Computed values

formula, space group, theory, result
ilmenite-type sodium niobium oxide, -, SevenNet-0+D3(BJ) (machine-learned potential), "unit cell volume (hexagonal axes, Z = 6) 389.7 Å³"
MgHgZn2S4, "R3m, #160", GGA-PBEsol, "unit cell volume (hexagonal axes, 24 atoms) 515.6 Å³"
C12H8O4S4, C2221, r2SCAN+D3(BJ)-ATM, unit cell volume 1216 Å³; number of atoms in the cell 112
PdHf2O5, "P21/c, #14", r²SCAN, unit cell volume (64 atoms) 750.1 Å³
CsPaSe3, "Cmcm, #63", r2SCAN+rVV10, unit cell volume (20 atoms) 666.6 Å³
U5BN4, "I4/m, #87", r²SCAN, unit cell volume 307.2 Å³; number of atoms in the cell 20
brownmillerite dicalcium ferrite, -, "PET-OMATPES (a learned potential that was trained on r2SCAN), at its own relaxed structure and not DFT's", unit cell volume (36 atoms) 445.3 Å³
Ge2In2O5, P-3m1, DFT-LDA, unit cell volume (9 atoms) 116.7 Å³